Simulation summary

Q: What does EAM (force field) give for PtPdAu6 [P4/mmm, no. 123]?
A: The unit cell volume (Z = 1) is 131.3 Å³.

Q: What does r²SCAN+rVV10 give for NbAs [I4_1md, no. 109]?
A: The conventional cell volume (Z = 4) is 139.8 Å³.

Task: estimate the r²SCAN result for TlGeCl3 [R3c, no. 161].
Answer: volume of the conventional unit cell (hexagonal axes) 916.5 Å³, number of atoms in the cell 30 and volume per atom 30.55 Å³

Q: What does r²SCAN+rVV10 give for BaSn4Te5 [I4/m, no. 87]?
A: The unit cell volume is 685.2 Å³ and the number of formula units Z is 2.

Q: What does r²SCAN give for Zn4GeSiO8 [F-43m]?
A: The volume of the conventional unit cell is 558.9 Å³, the number of formula units Z is 4 and the volume per atom is 9.980 Å³.

Q: What does GGA-PBEsol give for In2Al5P7 [R3m, no. 160]?
A: The conventional cell volume (hexagonal axes, 42 atoms) is 915.1 Å³.

Q: What does r²SCAN give for NiH [Fm-3m, no. 225]?
A: The volume of the unit cell is 49.84 Å³ and the number of formula units Z is 4.

Q: What does r²SCAN give for HfZr4C5 [I4/mmm]?
A: The unit cell volume is 259.1 Å³, the number of atoms in the cell is 20 and the volume per atom is 12.96 Å³.